HSE06 hybrid DFT gives Zn3Al2Se6 (No. 5) a net magnetic moment of 0.00 μB per formula unit. DFT-LDA predicts that TaMnPd6 (No. 123) has a total spin moment per formula unit of 4.47 μB. r2SCAN+U gives Na2Ni(SeO3)2 (P-3) a net moment of 0.00 μB/formula unit. r2SCAN+rVV10 gives Ti2Se3S3 (No. 6) a total magnetic moment of 0.00 μB/formula unit. r2SCAN meta-GGA gives Ba4Bi2O (No. 107) a magnetic moment per formula unit of 0.00 μB. r2SCAN meta-GGA gives HfNbC2 (C2/m) a magnetic moment of 0.00 μB per formula unit. DFT (PBE) predicts that NaCuO (I4/mmm) has a total spin moment of 0.00 μB per formula unit. DFT (PBE) gives Fe2CoPt (No. 187) (remark: another spin order may be lower) a total magnetic moment per formula unit of 7.12 μB. r2SCAN meta-GGA gives ScVPd2Sn2 (No. 122) a M_tot per f.u. of 0.00 μ_B. r2SCAN+rVV10 gives Na3Bi (Fm-3m) a magnetic moment of 0.00 μB per formula unit. r2SCAN+rVV10 predicts that NaZn4As3 (R-3m) has a magnetic moment of 0.00 μB per formula unit. r2SCAN meta-GGA predicts that LaUZn2Sb2O2 (No. 99) has a total magnetic moment per formula unit of 0.00 μB. r2SCAN+rVV10 gives GaTeI (Pnnm) a net moment of 0.00 μB/formula unit. rev-vdW-DF2 predicts that Pb3BiO4F (P4mm) has a net moment per formula unit of 0.00 μB. r2SCAN+rVV10 gives TaNbSe2S4 (No. 11) a total magnetic moment of 0.00 μB per formula unit. r2SCAN meta-GGA predicts that Hf2Ir5Au (No. 123) has a magnetic moment per formula unit of 0.00 μB.